- strontium orthogermanate (Sr2GeO4) [Fd-3m]: hybrid DFT (HSE06) unit cell volume 832.7 Å³, number of atoms in the cell 56
- Hf3Mo3C2N4 [P-3m1]: DFT (r2SCAN) unit cell volume 136.8 Å³, number of atoms in the cell 12
- MgCd3HgSeTe4 [P1]: DFT-PBEsol unit cell volume 327.5 Å³, number of formula units Z 1
- Mg3RuPd2Sn3 [P-62m]: DFT-PBEsol unit cell volume (Z = 1) 164.6 Å³, volume per atom 18.29 Å³
- Na3MoN3 [Cc]: DFT (r2SCAN) unit cell volume 842.2 Å³, number of atoms in the cell 56
- AgInSe2O8 [C2/m]: hybrid DFT (HSE06) unit cell volume 374.4 Å³, number of atoms in the cell 24
- KSc6Zr2N9 [Cmmm]: DFT (r2SCAN) unit cell volume (Z = 2) 473.8 Å³
- Mg11Bi8 [P-3m1]: DFT-PBE unit cell volume (19 atoms) 566.8 Å³
- La2AlPt3 [R-3m]: DFT-PBEsol unit cell volume (hexagonal axes) 350.5 Å³, number of formula units Z 3
- HgBe3Se4 [P-43m]: PET-OMat-S (machine-learned potential) unit cell volume 163.1 Å³, number of atoms in the cell 8
- alpha-titanium [P63/mmc]: GFN1-xTB (tight binding) unit cell volume (2 atoms) 36.59 Å³
- Mo2CoS4 [C2/m]: DFT-PBE unit cell volume 213.3 Å³, number of atoms in the cell 14